Calculated properties

With r2SCAN with HSE06 band edges, we obtain for a vacant Mg site in Mg₄O₉Sb₂ [P-3c1] (4d position, fractional coordinates 1/3, 2/3, 0.31, growth conditions that best promote this defect) an E_form (E_F at midgap) of 3.47 eV.
With DFT-r2SCAN, we obtain for Mg8Pt2Ga [C2/m] a reflection dip wavelength λ_dip of 720 nm and a reflectance at the local minimum of the reflection spectrum of 69 %.
With r2SCAN+rVV10, we obtain for LaSb₅Y₄ [Immm] a colour parameter L* of 68, a CIELAB a* of 0.00, a CIE 1976 b* coordinate of 1 and a chroma C* of 1.
Calculations on Cs₆K₂O₃₅TeTi₁₂Zr₄ [P1] with DFT-r2SCAN yield a calculated VBM–CBM gap of 2.38 eV.
With r2SCAN+U, we obtain for Co₃O₈V₂ [Cmc2₁] an RMS atomic displacement (Co, a axis, 298 K) of 0.069 Å, a root mean square displacement (RMSD) of Co along the crystallographic b axis at 298 K of 0.081 Å, an rms displacement of Co along c at 298 K of 0.073 Å, an RMS atomic displacement (V, a axis, 298 K) of 0.067 Å, a root mean square displacement (RMSD) of V along the crystallographic b axis at 298 K of 0.061 Å and an rms displacement of V along c at 298 K of 0.063 Å.
Calculations on Fe₅O₁₆P₄ [P-1] with r2SCAN+U shifted to the HSE06 gap yield a refractive index (589 nm, 37° from c) of 1.61, an index of refraction at 14° to the a-axis for a wavelength of 589 nm of 1.80 and a refractive index (589 nm, 55° from c) of 1.82.
With DFT-HSE06, we obtain for MgZr3C [Pm-3m] a lowest ω_opt(Γ) (< 0 if imaginary) of 183.1 1/cm.
Calculations on AuAl5Te8 [P-42m] with r2SCAN and r2SCAN+rVV10 yield a max. polar LO freq. of 365 1/cm.
Calculations on FrZn4P3 [P4/mmm] with r2SCAN shifted to the HSE06 gap yield an ordinary-ray index of refraction at a wavelength of 589 nm of 3.35 and a refractive index along the c axis at 589 nm of 3.23.
Calculations on Ba₇CaIr₂O₁₂ [R32] with DFT-r2SCAN yield a m_e* in the ab plane of 4.7 m₀ and a m_e* along c of 6.6 m₀.
With r2SCAN+rVV10, we obtain for Ni2In-type Rb2S [P63/mmc] a slope of E_g versus pressure of 192 meV/GPa, a calculated bandgap volume deformation potential α_V of -3.98 eV, a calculated direct-gap volume deformation potential a_V of -3.98 eV and a modulus of hydrostatic compression of 20.8 GPa.
With DFT-r2SCAN, we obtain for CaF₁₁Pd₂ [I4/mcm] a Ca 3d partial density of states at the Fermi level per eV per Ca atom of 0.013, a Pd 4d partial density of states at the Fermi level per eV per Pd atom of 1.67 and a F 2p partial density of states at the Fermi level per eV per F atom of 0.55.
Calculations on F₈KMoSn₂ [P-1] with r2SCAN+U yield an absolute difference between majority- and minority-spin VBM energies of 0.18 eV and a spin splitting between the conduction band edges of 0.05 eV.
With r2SCAN+U, we obtain for Ni₃O₁₁P₃ [P2₁/c] a B_0 of 66 GPa.
Calculations on B₆Co₂₀V₃ [Fm-3m] with DFT-r2SCAN yield an electronic DOS at the Fermi energy of 0.79 per eV per atom.
With r2SCAN shifted to the HSE06 gap, we obtain for GeNaO₄Rh [Imma] a long-wavelength refractive index of 2.08, an electronic dielectric constant of 4.31, a refractive index n (λ = 589 nm) of 2.14, a birefringence Δn at long wavelengths of 0.188, a birefringence at 589 nm of 0.229 and an Abbe's number of 23.